DFT results

DFT (r2SCAN) gives tetragonal CaHfSb (P4/nmm) a total magnetic moment of 0.00 μB/formula unit.